Calculated properties

With r²SCAN+U+rVV10, we obtain for Br8 In3 Mn1 Tl3 (R3̄m) a Néel point of 0.33 K, a mean-field estimate of the ordering temperature of 0.97 K and a Curie-Weiss temperature θ_CW of -2.9 K.
With r²SCAN, we obtain for Al5 Mn1 Y1 (P4/mmm) (remark: With all its spins parallel, the crystal lies 35 meV per spin above this order in r2SCAN, which is far less than in the model. So its spins don't follow the model, and none of these values can be relied on) a Néel point of 386 K, a mean-field estimate of the ordering temperature of 525 K and a spin-wave bandwidth of 199 meV.
With r²SCAN, we obtain for Ag1 Ca1 O6 Se2 (C2/c) a Néel point of 6.9 K, a mean-field estimate of the ordering temperature of 13 K and a Curie-Weiss temperature θ_CW of -3.5 K.
Calculations on Ba4 Mn2 O7 (Cmce) with r²SCAN+U yield a Néel point of 104 K, a mean-field estimate of the ordering temperature of 325 K, a Curie-Weiss temperature θ_CW of 175 K, a spin-wave bandwidth of 71 meV and a highest magnon speed of 7.9 km s⁻¹.
With r²SCAN+U, we obtain for CrPO4 (Imma) a Néel point of 19 K, a mean-field estimate of the ordering temperature of 55 K, a Curie-Weiss temperature θ_CW of -13 K, a spin-wave bandwidth of 11 meV, a highest magnon speed of 1.6 km s⁻¹ and a minimum spin-wave velocity of 0.98 km s⁻¹. Experiment gives CrPO4 (β, CrVO4 type, Cmcm) a Néel temperature of 22 K.
Calculations on Co2 Zn1 Zr1 (Fm3̄m) with r²SCAN yield a Néel point of 497 K, a mean-field estimate of the ordering temperature of 634 K, a Curie-Weiss temperature θ_CW of -590 K, a spin-wave bandwidth of 601 meV and a highest magnon speed of 190 km s⁻¹.
Calculations on ZnNiScO4 (C2/c) with r²SCAN+U yield a Néel point of 37 K, a mean-field estimate of the ordering temperature of 46 K, a Curie-Weiss temperature θ_CW of 42 K, a spin-wave bandwidth of 44 meV, a highest magnon speed of 3.1 km s⁻¹ and a minimum spin-wave velocity of 2.1 km s⁻¹.
Calculations on Co1 Cu1 Zr2 (Amm2) with r²SCAN yield a Néel point of 177 K, a mean-field estimate of the ordering temperature of 303 K, a Curie-Weiss temperature θ_CW of 169 K, a spin-wave bandwidth of 198 meV and a highest magnon speed of 41 km s⁻¹.